Computed values

Sr6P2ON (space group C2/m) / r²SCAN+rVV10 / V$_{zz}$ at the N nucleus -0.39 ×10²¹ V/m² / quadrupole asymmetry parameter for nitrogen 0.54 / N quadrupolar coupling constant C$_{Q}$ (absolute value) 0.191 MHz / N NQR frequency ν$_{NQR}$ (highest line) 0.169 MHz
HfFeSi (space group Pnma) / DFT (r2SCAN) / V$_{zz}$ at the Hf nucleus -5.99 ×10²¹ V/m² / quadrupole asymmetry parameter for hafnium 0.24 / Hf quadrupolar coupling constant C$_{Q}$ (absolute value) 488 MHz / Hf NQR frequency ν$_{NQR}$ (highest line) 104 MHz / V$_{zz}$ at the Fe nucleus 2.33 ×10²¹ V/m² / quadrupole asymmetry parameter for iron 0.18